Calculations on F19Ga3Sn5 [I4cm] with r2SCAN shifted to the HSE06 gap yield an index of refraction at 589 nm for light polarized perpendicular to the c-axis of 1.73 and a real part of the refractive index for E ∥ c at 589 nm of 1.69.